We ran r2SCAN on MgIr$_{2}$Si$_{2}$ [P4/nmm, #129] (remark: metallic, and in good metals electrons carry most of the heat) and found that its bulk/shear modulus ratio is 3.28, its P-wave velocity V$_{P}$ is 5.11 km s⁻¹, its shear sound velocity is 2.38 km s⁻¹, its average sound speed v$_{avg}$ is 2.68 km s⁻¹, its T$_{D}$ is 318 K and its κ$_{ph}$,min is 0.87 W/(m·K). When MgPtAl$_{2}$ [Cmcm, #63] is calculated with r2SCAN (remark: metallic, and in good metals electrons carry most of the heat), the bulk/shear modulus ratio is 2.23, the P-wave velocity V$_{P}$ is 5.05 km s⁻¹, the shear sound velocity is 2.68 km s⁻¹, the average sound speed v$_{avg}$ is 2.99 km s⁻¹, the T$_{D}$ is 345 K and the κ$_{ph}$,min is 0.87 W/(m·K). We ran r2SCAN on YMgIr [Pnma, #62] (remark: metallic, and in good metals electrons carry most of the heat) and found that its bulk/shear modulus ratio is 2.47, its P-wave velocity V$_{P}$ is 4.31 km s⁻¹, its shear sound velocity is 2.21 km s⁻¹, its average sound speed v$_{avg}$ is 2.47 km s⁻¹, its T$_{D}$ is 269 K and its κ$_{ph}$,min is 0.65 W/(m·K). When Nb$_{6}$Mo$_{5}$Ir [Immm, #71] is calculated with r2SCAN (remark: metallic, and in good metals electrons carry most of the heat), the bulk/shear modulus ratio is 2.37, the P-wave velocity V$_{P}$ is 5.96 km s⁻¹, the shear sound velocity is 3.10 km s⁻¹, the average sound speed v$_{avg}$ is 3.47 km s⁻¹, the T$_{D}$ is 405 K and the κ$_{ph}$,min is 1.0 W/(m·K). When Ca$_{3}$BN$_{3}$ [P4/mmm, #123] is calculated with r2SCAN, the bulk/shear modulus ratio is 2.87, the P-wave velocity V$_{P}$ is 6.75 km s⁻¹, the shear sound velocity is 3.29 km s⁻¹, the average sound speed v$_{avg}$ is 3.70 km s⁻¹, the T$_{D}$ is 451 K and the κ$_{ph}$,min is 1.2 W/(m·K). We ran r2SCAN on BaGaON [Pca2$_{1}$, #29] and found that its bulk/shear modulus ratio is 2.14, its P-wave velocity V$_{P}$ is 5.02 km s⁻¹, its shear sound velocity is 2.69 km s⁻¹, its average sound speed v$_{avg}$ is 3.01 km s⁻¹, its T$_{D}$ is 354 K and its κ$_{ph}$,min is 0.91 W/(m·K). We ran r2SCAN on Ho2S3 [P21/m] and found that its bulk/shear modulus ratio is 2.10, its P-wave velocity V$_{P}$ is 4.49 km s⁻¹, its shear sound velocity is 2.42 km s⁻¹, its average sound speed v$_{avg}$ is 2.70 km s⁻¹, its T$_{D}$ is 281 K and its κ$_{ph}$,min is 0.63 W/(m·K). We ran r2SCAN on Tm6Cu16Al7 [Fm-3m] (remark: metallic, and in good metals electrons carry most of the heat) and found that its bulk/shear modulus ratio is 1.69, its P-wave velocity V$_{P}$ is 4.83 km s⁻¹, its shear sound velocity is 2.78 km s⁻¹, its average sound speed v$_{avg}$ is 3.09 km s⁻¹, its T$_{D}$ is 369 K and its κ$_{ph}$,min is 0.93 W/(m·K). When SrAu$_{2}$Bi$_{4}$ [Cmmm, #65] is calculated with r²SCAN+rVV10 (remark: metallic, and in good metals electrons carry most of the heat), the bulk/shear modulus ratio is 4.14, the P-wave velocity V$_{P}$ is 2.51 km s⁻¹, the shear sound velocity is 1.07 km s⁻¹, the average sound speed v$_{avg}$ is 1.21 km s⁻¹, the T$_{D}$ is 118 K and the κ$_{ph}$,min is 0.28 W/(m·K). When Sc(OH)I$_{2}$·5H$_{2}$O [P$\bar{1}$, #2] is calculated with r²SCAN+rVV10, the bulk/shear modulus ratio is 2.61, the P-wave velocity V$_{P}$ is 3.15 km s⁻¹, the shear sound velocity is 1.59 km s⁻¹, the average sound speed v$_{avg}$ is 1.78 km s⁻¹, the T$_{D}$ is 226 K and the κ$_{ph}$,min is 0.64 W/(m·K). We ran r2SCAN on SrZn$_{2}$P$_{2}$ [P$\bar{3}$m1, #164] and found that its bulk/shear modulus ratio is 1.49, its P-wave velocity V$_{P}$ is 5.40 km s⁻¹, its shear sound velocity is 3.22 km s⁻¹, its average sound speed v$_{avg}$ is 3.56 km s⁻¹, its T$_{D}$ is 387 K and its κ$_{ph}$,min is 0.88 W/(m·K). We ran r2SCAN on Ti$_{6}$VGa [Amm2, #38] (remark: metallic, and in good metals electrons carry most of the heat) and found that its bulk/shear modulus ratio is 3.26, its P-wave velocity V$_{P}$ is 5.55 km s⁻¹, its shear sound velocity is 2.59 km s⁻¹, its average sound speed v$_{avg}$ is 2.91 km s⁻¹, its T$_{D}$ is 339 K and its κ$_{ph}$,min is 0.91 W/(m·K). When Sc$_{2}$FeGa$_{8}$ [P4/mmm, #123] is calculated with r2SCAN (remark: metallic, and in good metals electrons carry most of the heat), the bulk/shear modulus ratio is 1.65, the P-wave velocity V$_{P}$ is 4.98 km s⁻¹, the shear sound velocity is 2.88 km s⁻¹, the average sound speed v$_{avg}$ is 3.20 km s⁻¹, the T$_{D}$ is 375 K and the κ$_{ph}$,min is 0.93 W/(m·K). We ran r²SCAN+rVV10 on C26H28CdN4O8 [P-1] and found that its bulk/shear modulus ratio is 2.68, its P-wave velocity V$_{P}$ is 4.27 km s⁻¹, its shear sound velocity is 2.13 km s⁻¹, its average sound speed v$_{avg}$ is 2.39 km s⁻¹, its T$_{D}$ is 339 K and its κ$_{ph}$,min is 1.1 W/(m·K). When NaGeSbO$_{5}$ [C2/c, #15] is calculated with r2SCAN, the bulk/shear modulus ratio is 1.97, the P-wave velocity V$_{P}$ is 5.92 km s⁻¹, the shear sound velocity is 3.26 km s⁻¹, the average sound speed v$_{avg}$ is 3.63 km s⁻¹, the T$_{D}$ is 468 K and the κ$_{ph}$,min is 1.3 W/(m·K). When SrY2Mg9 [R-3m] is calculated with r2SCAN (remark: metallic, and in good metals electrons carry most of the heat), the bulk/shear modulus ratio is 1.47, the P-wave velocity V$_{P}$ is 5.37 km s⁻¹, the shear sound velocity is 3.21 km s⁻¹, the average sound speed v$_{avg}$ is 3.55 km s⁻¹, the T$_{D}$ is 353 K and the κ$_{ph}$,min is 0.73 W/(m·K). When Ta$_{4}$CoCu [P4/mcc, #124] is calculated with r2SCAN (remark: metallic, and in good metals electrons carry most of the heat), the bulk/shear modulus ratio is 2.67, the P-wave velocity V$_{P}$ is 4.68 km s⁻¹, the shear sound velocity is 2.34 km s⁻¹, the average sound speed v$_{avg}$ is 2.62 km s⁻¹, the T$_{D}$ is 312 K and the κ$_{ph}$,min is 0.83 W/(m·K). When ordered FeAs$_{0.5}$P$_{0.5}$ [Pmc2$_{1}$, #26] is calculated with r2SCAN (remark: metallic, and in good metals electrons carry most of the heat), the bulk/shear modulus ratio is 1.09, the P-wave velocity V$_{P}$ is 6.11 km s⁻¹, the shear sound velocity is 3.92 km s⁻¹, the average sound speed v$_{avg}$ is 4.31 km s⁻¹, the T$_{D}$ is 551 K and the κ$_{ph}$,min is 1.4 W/(m·K). When Y$_{2}$GaSn [Amm2, #38] is calculated with r2SCAN (remark: metallic, and in good metals electrons carry most of the heat), the bulk/shear modulus ratio is 1.48, the P-wave velocity V$_{P}$ is 4.82 km s⁻¹, the shear sound velocity is 2.87 km s⁻¹, the average sound speed v$_{avg}$ is 3.18 km s⁻¹, the T$_{D}$ is 321 K and the κ$_{ph}$,min is 0.67 W/(m·K). When ScTi$_{4}$In$_{5}$ [P4/mmm, #123] is calculated with r2SCAN (remark: metallic, and in good metals electrons carry most of the heat), the bulk/shear modulus ratio is 1.56, the P-wave velocity V$_{P}$ is 5.01 km s⁻¹, the shear sound velocity is 2.94 km s⁻¹, the average sound speed v$_{avg}$ is 3.26 km s⁻¹, the T$_{D}$ is 360 K and the κ$_{ph}$,min is 0.83 W/(m·K). We ran r2SCAN on Sc$_{3}$TaO$_{7}$ [Cmcm, #63] and found that its bulk/shear modulus ratio is 1.88, its P-wave velocity V$_{P}$ is 7.53 km s⁻¹, its shear sound velocity is 4.20 km s⁻¹, its average sound speed v$_{avg}$ is 4.68 km s⁻¹, its T$_{D}$ is 618 K and its κ$_{ph}$,min is 1.7 W/(m·K). We ran r2SCAN on CaAgIn [Imm2, #44] (remark: metallic, and in good metals electrons carry most of the heat) and found that its bulk/shear modulus ratio is 2.43, its P-wave velocity V$_{P}$ is 3.71 km s⁻¹, its shear sound velocity is 1.91 km s⁻¹, its average sound speed v$_{avg}$ is 2.14 km s⁻¹, its T$_{D}$ is 218 K and its κ$_{ph}$,min is 0.49 W/(m·K). We ran r2SCAN on Cu8Au [I4/mmm] (remark: metallic, and in good metals electrons carry most of the heat) and found that its bulk/shear modulus ratio is 3.04, its P-wave velocity V$_{P}$ is 4.68 km s⁻¹, its shear sound velocity is 2.24 km s⁻¹, its average sound speed v$_{avg}$ is 2.52 km s⁻¹, its T$_{D}$ is 326 K and its κ$_{ph}$,min is 0.96 W/(m·K). When TlCd(NO2)3 [R3] is calculated with r2SCAN, the bulk/shear modulus ratio is 2.55, the P-wave velocity V$_{P}$ is 3.37 km s⁻¹, the shear sound velocity is 1.71 km s⁻¹, the average sound speed v$_{avg}$ is 1.92 km s⁻¹, the T$_{D}$ is 237 K and the κ$_{ph}$,min is 0.65 W/(m·K). When Y$_{3}$P$_{2}$Te [P6$_{3}$/mmc, #194] is calculated with r²SCAN+rVV10 (remark: metallic, and in good metals electrons carry most of the heat), the bulk/shear modulus ratio is 1.48, the P-wave velocity V$_{P}$ is 5.59 km s⁻¹, the shear sound velocity is 3.33 km s⁻¹, the average sound speed v$_{avg}$ is 3.69 km s⁻¹, the T$_{D}$ is 377 K and the κ$_{ph}$,min is 0.80 W/(m·K). We ran r2SCAN on Sr$_{3}$Ir$_{7}$Ga$_{2}$ [R$\bar{3}$m, #166] (remark: metallic, and in good metals electrons carry most of the heat) and found that its bulk/shear modulus ratio is 2.41, its P-wave velocity V$_{P}$ is 4.40 km s⁻¹, its shear sound velocity is 2.28 km s⁻¹, its average sound speed v$_{avg}$ is 2.55 km s⁻¹, its T$_{D}$ is 288 K and its κ$_{ph}$,min is 0.72 W/(m·K). When V$_{2}$Ru$_{5}$Si [Pbam, #55] is calculated with r2SCAN (remark: metallic, and in good metals electrons carry most of the heat), the bulk/shear modulus ratio is 1.96, the P-wave velocity V$_{P}$ is 6.96 km s⁻¹, the shear sound velocity is 3.83 km s⁻¹, the average sound speed v$_{avg}$ is 4.27 km s⁻¹, the T$_{D}$ is 539 K and the κ$_{ph}$,min is 1.5 W/(m·K). When Hf$_{4}$PtAl [I422, #97] is calculated with r2SCAN (remark: metallic, and in good metals electrons carry most of the heat), the bulk/shear modulus ratio is 4.81, the P-wave velocity V$_{P}$ is 3.67 km s⁻¹, the shear sound velocity is 1.48 km s⁻¹, the average sound speed v$_{avg}$ is 1.68 km s⁻¹, the T$_{D}$ is 184 K and the κ$_{ph}$,min is 0.50 W/(m·K). When La$_{4}$GeSb$_{2}$ [I$\bar{4}$2d, #122] is calculated with r²SCAN+rVV10 (remark: metallic, and in good metals electrons carry most of the heat), the bulk/shear modulus ratio is 1.73, the P-wave velocity V$_{P}$ is 3.67 km s⁻¹, the shear sound velocity is 2.09 km s⁻¹, the average sound speed v$_{avg}$ is 2.33 km s⁻¹, the T$_{D}$ is 219 K and the κ$_{ph}$,min is 0.44 W/(m·K). We ran r2SCAN on Bi$_{2}$Pd$_{3}$O$_{8}$ [C2/m, #12] and found that its bulk/shear modulus ratio is 5.31, its P-wave velocity V$_{P}$ is 4.59 km s⁻¹, its shear sound velocity is 1.78 km s⁻¹, its average sound speed v$_{avg}$ is 2.02 km s⁻¹, its T$_{D}$ is 251 K and its κ$_{ph}$,min is 0.79 W/(m·K). When Sc10Ge4N3 [I4/mmm] is calculated with r2SCAN (remark: metallic, and in good metals electrons carry most of the heat), the bulk/shear modulus ratio is 1.52, the P-wave velocity V$_{P}$ is 6.91 km s⁻¹, the shear sound velocity is 4.09 km s⁻¹, the average sound speed v$_{avg}$ is 4.53 km s⁻¹, the T$_{D}$ is 522 K and the κ$_{ph}$,min is 1.3 W/(m·K). We ran r2SCAN on Hf$_{2}$PtAu [P2$_{1}$/m, #11] (remark: metallic, and in good metals electrons carry most of the heat) and found that its bulk/shear modulus ratio is 3.29, its P-wave velocity V$_{P}$ is 3.88 km s⁻¹, its shear sound velocity is 1.80 km s⁻¹, its average sound speed v$_{avg}$ is 2.03 km s⁻¹, its T$_{D}$ is 225 K and its κ$_{ph}$,min is 0.58 W/(m·K).